We ran r2SCAN meta-GGA on AlCrO₆Pd [P4₂nm, tetragonal] and found that its largest magnetic moment from the spin density integrated over an atomic sphere is 1.15 μB, its average spin splitting in the highest 1 eV of occupied states is 0.045 eV, its avg. spin splitting (CBM to CBM + 1 eV) is 0.051 eV and its min E(other magnetic orders) − min E(altermagnetic orders) is 0.9 meV per magnetic atom.
When BiCu2O4 [Fddd] is calculated with r2SCAN+U, the largest magnetic moment from the spin density integrated over an atomic sphere is 0.62 μB and the min E(other magnetic orders) − min E(altermagnetic orders) is -32 meV per magnetic atom.
We ran r2SCAN+U on CoF₄Rb₂ [I4/mmm, tetragonal] and found that its largest magnetic moment from the spin density integrated over an atomic sphere is 2.63 μB.
We ran r2SCAN meta-GGA on GdNi4P2 [P42/mnm] and found that its largest magnetic moment from the spin density integrated over an atomic sphere is 7.01 μB, its average spin splitting in the highest 1 eV of occupied states is 0.023 eV, its avg. spin splitting (CBM to CBM + 1 eV) is 0.034 eV, its max. current spin polarization P_max is 24 % and its min E(other magnetic orders) − min E(altermagnetic orders) is 4.2 meV per magnetic atom.